Calculations on PtNa2H6 (Fm-3m) with DFT-r2SCAN yield a unit cell volume of 383.4 Å³ and a number of formula units Z of 4.

Calculations on Pb5O4 (Pbcm) with r²SCAN+rVV10 yield a unit cell volume (Z = 8) of 1524 Å³.